* Na2MnGeSe4 (I-4): r2SCAN+rVV10 magnitude of C_Q(Ge) 12.4 MHz, max. NQR freq. (Ge) 2.07 MHz, principal EFG component V_zz at the Se site 32.5 ×10²¹ V/m², Se quadrupolar asymmetry parameter η_Q 0.16